Compound	Symmetry	Method	Remark	Result
MgCdTi4O8	F-43m	MACE-MPA-0 (machine-learned potential)	-	cell volume 654.9 Å³; number of formula units Z 4; volume per atom 11.70 Å³
Na2LiSbS4	P-42m	GGA-PBEsol	-	volume of the conventional unit cell 291.7 Å³; number of formula units Z 1; volume per atom 36.46 Å³
B20 PtAl	-	EAM (force field)	-	volume of the conventional unit cell (Z = 4) 122.5 Å³
YBiCoS5	P-1	r2SCAN+rVV10	-	cell volume V (32 atoms) 643.8 Å³; volume per atom 20.12 Å³
Zn2GeO4	P4122	HSE	-	unit cell volume (28 atoms) 291.8 Å³
Bi5SbTe9	Cm	PBE+D3(BJ)	-	volume of the conventional unit cell (Z = 2) 998.9 Å³
Ta7B2	Pmmm	r²SCAN	-	cell volume 270.9 Å³; number of atoms in the cell 18; volume per atom 15.05 Å³
Sr2NiNbO6	I4/m	r²SCAN	-	cell volume 239.8 Å³; number of formula units Z 2
MgLa2Zn3Al4	P-4m2	AM05	-	unit cell volume (10 atoms) 203.0 Å³
Y3S4	I4/mmm	r²SCAN	-	cell volume V 331.8 Å³; number of formula units Z 2
Mg2SnS3	P-3m1	GGA-PBEsol	-	unit-cell volume (Z = 1) 118.0 Å³; volume per atom 19.66 Å³
SrSnP	P4/nmm	r²SCAN	-	unit cell volume (Z = 2) 172.3 Å³
GeZr2O6	C2	GGA-PBE	-	unit cell volume 391.1 Å³; number of formula units Z 2
RbSrCl3	Pnma	PET-MAD-S 1.6 (machine-learned potential)	-	unit-cell volume (Z = 4) 672.2 Å³; volume per atom 33.61 Å³
InNbO3	Fd-3m	r²SCAN	-	volume of the unit cell 1183 Å³; number of atoms in the cell 80
Sr4Zn3Ga	Pmm2	DFT-LDA	doubtful: it relaxed to a cell whose proportions differ from the given one's by over 8%	unit cell volume (8 atoms) 226.2 Å³
WPBr	P-6m2	PBE+D3(BJ)	-	unit cell volume 106.6 Å³; number of atoms in the cell 6
MnPdGe2	Pmn21	r²SCAN	-	unit-cell volume (16 atoms) 253.1 Å³
MgGa2N2	R-3m	HSE	-	volume of the conventional unit cell (hexagonal axes, 15 atoms) 174.3 Å³
Hg4ZrCl5	Amm2	r2SCAN+D4	-	unit cell volume 613.6 Å³; number of atoms in the cell 20
Ca2SeTe	P4/mmm	PET-OMat-S (machine-learned potential)	-	volume of the conventional unit cell 119.2 Å³; number of atoms in the cell 4
TaAu3	P4/mmm	DFT-LDA	-	volume of the unit cell 66.14 Å³; number of atoms in the cell 4
Cu15BeB16PSe31	P1	GGA-PBEsol	-	unit-cell volume (64 atoms) 1050 Å³; volume per atom 16.40 Å³
K2NiAs2	Cmcm	r2SCAN+rVV10	-	volume of the unit cell 513.2 Å³; number of atoms in the cell 20